- Mg3ZnGa3 (C2/m), gap: HSE06, wavelength: 365, period: 100, width: 30, height: 150: PBEsol, with independent particles film's refractive index n at 365 nm 1.04, film's extinction coefficient k at 365 nm 3.90
- ErV3Co3Sn6 (P6mm), gap: HSE06, wavelength: 365, period: 100, width: 30, height: 150: r²SCAN, with independent particles film's refractive index n at 365 nm 3.31, film's extinction coefficient k at 365 nm 2.56
- Re7Mn2Cu (P-6m2), gap: HSE06, wavelength: 365, period: 100, width: 30, height: 150: r²SCAN, with independent particles film's refractive index n at 365 nm 3.17, film's extinction coefficient k at 365 nm 3.12